Simulation summary

When C24H30N6O6S4 in P-1 is calculated with r2SCAN+rVV10, the m_e* is 6.60 m₀.
When AgZn in Cmmm is calculated with r2SCAN, the ⟨q_Bader⟩(Ag) is -0.28 e and the ⟨q_Bader⟩(Zn) is 0.28 e.